Computed values

compound; space group; system; method; theoretical smallest direct gap [eV]
Al₃PSb₂; I-4m2, no. 119; under biaxial strain of +0.5% in the (110) plane; r2SCANh; 1.603
HfTiSn2C4; P3m1; -; HSE; 2.068